Within GW (G₀W₀@HSE06), SrMo$_{6}$Se$_{6}$ (P$\bar{6}$, No. 174) (start: HSE06) is found to have a calculated E$_{g}$ of 0.40 eV.